Calculated properties

r²SCAN+rVV10 predicts that Ba2Pt (space group R-3m) has an exfoliation energy per unit area of 32.3 meV/Å^2, an E_exfol/atom of 193 meV/atom, a monolayer DOS at EF of 1.20 per eV per atom, a work function W of the 2D sheet of 2.47 eV and a geometric thickness of one layer (without vdW radii) of 3.28 angstrom.
r²SCAN+rVV10 predicts that Sn2S3 (space group P21/m) has an exfoliation energy per unit area of 19.8 meV/Å^2, an E_exfol/atom of 79 meV/atom and an ionisation energy of the monolayer of 5.89 eV.
r²SCAN+rVV10 gives chromium vanadium telluride (Cr3VTe8) (space group No. 2) an exfoliation energy per unit area of 22.2 meV/Å^2, an E_exfol/atom of 90 meV/atom, an exfoliation energy for a more favorable stacking order of 24.6 meV/Å^2, a monolayer DOS at EF of 0.21 per eV per atom and a work function W of the 2D sheet of 5.37 eV.
r²SCAN+rVV10 predicts that Ca4NS (space group No. 10) has an exfoliation energy per unit area of 86.1 meV/Å^2, an E_exfol/atom of 361 meV/atom, an exfoliation energy for a more favorable stacking order of 89.1 meV/Å^2, a monolayer DOS at EF of 0.78 per eV per atom and a work function W of the 2D sheet of 3.70 eV.